formula  space group  functional  real relative permittivity (n² − k²) at 633 nm  imaginary part of the dielectric function at 633 nm
tetragonal Ca4YPt5  No. 123  r²SCAN  -15  13
hexagonal HfZrGe  No. 189  r²SCAN  3.1  31
Sr2Rh6P5  I4/mmm  r²SCAN  0.82  14
Ca2Ir4SnGe3  P-4m2  r²SCAN  -5.4  16
CaY2Ni4In2  C2/m  r²SCAN  -3.3  15
trigonal Sn3Te2Se  No. 164  r2SCAN+rVV10  -9.1  51
tetragonal TiNb4Zn  No. 123  r²SCAN  -5.5  22
tetragonal Sr2Cu3ZnSn4  No. 115  r²SCAN  -1.5  9.0
tetragonal SrNi4Ge6  No. 121  r²SCAN  3.7  25
cubic trititanium aluminide (Ti3Al)  No. 223  r²SCAN  -8.5  22
Ag2Ga5Al4  C2/m  r²SCAN  -46  27
orthorhombic Zr3IrAl3  No. 63  r²SCAN  -0.65  18
cubic NbCoCuAl  No. 216  r²SCAN  -0.04  25
monoclinic Ag4In5  No. 12  r²SCAN  -26  22
tetragonal CrFeRh6  No. 123  r²SCAN  -23  37
tetragonal Ta2Pd9Ag  No. 123  r²SCAN  7.9  42
monoclinic BaAu11Zn  No. 12  r²SCAN  -12  12
CaHfNi4Si4  P4/mmm  r²SCAN  -2.4  10
tetragonal Sc2RhGa2  No. 127  r²SCAN  7.7  21
Mg3AgGa  C2/m  r²SCAN  -28  25
L12 ScIr3  No. 221  r²SCAN  -9.7  31
monoclinic HfZr3Se6  No. 12  r²SCAN  0.12  4.8
Hf3TiZn2  P4mm  r²SCAN  7.2  22
Sc2Cu3Au  P4mm  r²SCAN  8.2  15